Calculated properties

ordered Ba0.5Sr0.5Li2 [Immm]
functional: MACE-MPA-0 (machine-learned potential)
volume of the unit cell (12 atoms): 428.6 Å³

BaSr4O5 [C2/m]
functional: r²SCAN+rVV10
volume of the unit cell: 355.4 Å³
number of formula units Z: 2
volume per atom: 17.77 Å³

ordered Sn0.5Ge0.5S [P2_1/m]
functional: r²SCAN+rVV10
volume of the unit cell (8 atoms): 183.2 Å³

rock-salt NaBr [Fm-3m]
functional: PET-OMAD-S+D3(BJ) (machine-learned potential)
volume of the unit cell: 196.2 Å³
number of atoms in the cell: 8
volume per atom: 24.52 Å³

Rh2Mg3 [P-3m1]
functional: HSE12s
volume of the unit cell: 87.39 Å³
number of atoms in the cell: 5

TiCr2H4 [I4/mmm]
functional: r²SCAN
volume of the unit cell (14 atoms): 110.9 Å³
volume per atom: 7.920 Å³

TiW3 [P4/mmm]
functional: MACE-MPA-0 (machine-learned potential)
volume of the unit cell (Z = 1): 64.12 Å³

VRu2Si [P4/mmm]
functional: DFT-LDA
volume of the unit cell: 49.80 Å³
number of atoms in the cell: 4

HfTaC [P3m1]
functional: r²SCAN
volume of the unit cell: 44.71 Å³
number of formula units Z: 1

Cs2CuInCl6 [Fm-3m]
functional: r²SCAN
volume of the unit cell (40 atoms): 1070 Å³
volume per atom: 26.74 Å³

ScRhH [P4/mmm]
functional: r²SCAN
volume of the unit cell (3 atoms): 36.06 Å³

NbW2 [Fmmm]
functional: MACE-MPA-0 (machine-learned potential)
volume of the unit cell: 200.5 Å³
number of formula units Z: 4

InNiSb [F-43m]
functional: SevenNet-0 (machine-learned potential)
volume of the unit cell (Z = 4): 244.9 Å³

Ca3Ga2O6 [I4/mmm]
functional: r²SCAN+rVV10
volume of the unit cell: 266.4 Å³
number of atoms in the cell: 22

Ta [Fd-3m]
functional: HSE
volume of the unit cell: 445.0 Å³
number of atoms in the cell: 24
volume per atom: 18.54 Å³

TaTiMoRh [P4mm]
functional: HSE
volume of the unit cell (4 atoms): 62.53 Å³